According to DFT-r2SCAN, Ga3Al2 (space group Fdd2) has a formation energy relative to the convex hull of 121 meV/atom, a cohesion energy of 3.02 eV/atom, a DOS(EF) of 0.36 per eV per atom, a Sommerfeld constant without mass enhancement of 4.25 mJ/(mol K²) and a D_calc of 5.01 g/cm³.
At the DFT-r2SCAN level, Co3CuAl4 (space group P4/mmm) shows a formation energy relative to the convex hull of 5 meV/atom, a cohesion energy of 4.52 eV/atom, a DOS(EF) of 0.23 per eV per atom, a Sommerfeld constant without mass enhancement of 4.40 mJ/(mol K²) and a D_calc of 6.14 g/cm³.
According to DFT-r2SCAN, YPd₂F₈ (space group C2/m, #12) has a formation energy relative to the convex hull of 111 meV/atom, a cohesion energy of 4.20 eV/atom, a DOS(EF) of 0.11 per eV per atom, a Sommerfeld constant without mass enhancement of 2.8 mJ/(mol K²) and a D_calc of 4.72 g/cm³.
According to DFT-r2SCAN, CaLa₆Sc (space group P4/mmm, #123) has a formation energy relative to the convex hull of 35 meV/atom, a cohesion energy of 3.68 eV/atom, a DOS(EF) of 0.81 per eV per atom, a Sommerfeld constant without mass enhancement of 15.36 mJ/(mol K²) and a D_calc of 5.09 g/cm³.
According to DFT-r2SCAN, FeV₂Se₄ (space group C2/m, #12) has a formation energy relative to the convex hull of 37 meV/atom, a cohesion energy of 4.25 eV/atom, a DOS(EF) of 0.19 per eV per atom, a Sommerfeld constant without mass enhancement of 3.08 mJ/(mol K²) and a D_calc of 5.81 g/cm³.
According to DFT-r2SCAN, PdAuZn₂ (space group P4/mmm, #123) has a formation energy relative to the convex hull of 9 meV/atom, a cohesion energy of 3.02 eV/atom, a DOS(EF) of 0.28 per eV per atom, a Sommerfeld constant without mass enhancement of 2.68 mJ/(mol K²), a D_calc of 12.2 g/cm³ and a SOC-corrected formation energy of -0.407 eV/atom.
According to DFT-r2SCAN, Ti₅NbRh₆ (space group Immm, #71) has a formation energy relative to the convex hull of 0.0 meV/atom, a cohesion energy of 6.00 eV/atom, a DOS(EF) of 0.51 per eV per atom, a Sommerfeld constant without mass enhancement of 14.3 mJ/(mol K²) and a D_calc of 8.87 g/cm³.
At the DFT-r2SCAN level, Co2Ni5Pt2 (space group C2/m) shows a formation energy relative to the convex hull of 33 meV/atom, a cohesion energy of 4.96 eV/atom, a DOS(EF) of 0.94 per eV per atom, a Sommerfeld constant without mass enhancement of 19.98 mJ/(mol K²), a D_calc of 12.53 g/cm³ and a SOC-corrected formation energy of -0.056 eV/atom.